Simulation summary

We ran r²SCAN on Rb2Sb2SSe3 (P1) and found that its length of lattice vector a is 6.781 Å, its b is 6.928 Å, its c-axis lattice parameter is 7.157 Å, its theoretical density is 3.926 g/cc, its average distance from each atom to its closest neighbor is 2.750 Å and its mean interatomic distance between selenium and its 2 nearest neighbouring atoms is 2.735 Å.

When orthorhombic PdPtTa2 (Cmmm) is calculated with optB88-vdW, the frequency of the lowest Γ-point optical mode (negative values denote imaginary frequencies) is 61.86 cm-1.